formula, symmetry, method, result
MoN, Pnma, HSE06, conventional cell volume (Z = 4) 78.70 Å³
Ir2Mg3Sr2, C2/m, r2SCAN, cell volume V (Z = 2) 331.8 Å³
GaInCd2Ag4, Cmmm, HSE06, unit cell volume (16 atoms) 304.5 Å³
Nb6TiHf, Cmmm, PBEsol, unit cell volume 284.2 Å³; number of atoms in the cell 16
FeSi-type RuSi, P213, r2SCAN, unit cell volume 104.1 Å³; number of atoms in the cell 8
MoCrW2O12, Pmm2, PET-MAD-S 1.6 (machine-learned potential), unit cell volume (Z = 1) 222.2 Å³
BiPdTeO6, P-31c, r2SCAN, cell volume V 241.4 Å³; number of atoms in the cell 18
Al2Ga2AsP3, Fmm2, r2SCAN, unit-cell volume 671.6 Å³; number of atoms in the cell 32; volume per atom 20.99 Å³
PdZnO2, R-3m, r2SCAN, "volume of the conventional unit cell (hexagonal axes, 12 atoms) 138.6 Å³"
Hg2Ba13Te13, I4/mmm, r2SCAN, cell volume 2397 Å³; number of atoms in the cell 56
In2SeS, R-3m, r2SCAN, unit cell volume (hexagonal axes) 284.9 Å³; number of atoms in the cell 12; volume per atom 23.74 Å³
TiAs, P63/mmc, LAK, unit cell volume (8 atoms) 142.0 Å³
Pd2NbTi3, P4/mmm, PET-OMat-S (machine-learned potential), volume of the conventional unit cell (6 atoms) 98.51 Å³
Y4SiGeS2, I-4m2, rev-vdW-DF2, cell volume V 368.2 Å³; number of formula units Z 2
Cu2SrBa, R3m, r2SCAN+rVV10, cell volume (hexagonal axes) 391.3 Å³; number of atoms in the cell 12
HfSi2N4, R-3m, r2SCAN, "cell volume (hexagonal axes, 21 atoms) 234.6 Å³"